DFT results

Cs4Au7Sn2 [R-3m]; r²SCAN; bare conduction-electron plasma energy E<sub>p</sub> 2.34 eV; minimum unscreened ħω_p over polarizations 1.96 eV; solar absorptance of an opaque sample 61 %; visible light transmittance of a 10 nm film 41 %; spectral width of the indefinite-permittivity range 0.00 eV; ⟨ε<sub>2</sub>^inter⟩ (800–2500 nm) 10